{"formula": "Pd2C", "sg": "Amm2, no. 38", "xc": "r2SCAN meta-GGA", "magnetic moment [μB per formula unit]": 0.00}
{"formula": "Ca7B2", "sg": "R-3", "xc": "r2SCAN meta-GGA", "remark": "the magnetic order is undecided", "magnetic moment [μB per formula unit]": 1.16}
{"formula": "LiPd2Al4", "sg": "R-3m", "xc": "r2SCAN meta-GGA", "magnetic moment [μB per formula unit]": 0.00}
{"formula": "CsOsF6 (cesium hexafluoroosmate(V))", "sg": "R-3m, no. 166", "xc": "rVV10", "remark": "other calculations of this phase find no net moment", "magnetic moment [μB per formula unit]": 3.00}
{"formula": "CsInBr4", "sg": "I41/a", "xc": "r²SCAN+rVV10", "magnetic moment [μB per formula unit]": 0.00}
{"formula": "MgCdGe2As2P2", "sg": "C2", "xc": "r²SCAN+rVV10", "magnetic moment [μB per formula unit]": 0.00}
{"formula": "BaDyS2", "sg": "Fd-3m, no. 227", "xc": "DFT (PBEsol)", "remark": "4f moments left out", "magnetic moment [μB per formula unit]": 0.00}
{"formula": "TaHO2", "sg": "R3m", "xc": "r²SCAN+rVV10", "magnetic moment [μB per formula unit]": 0.00}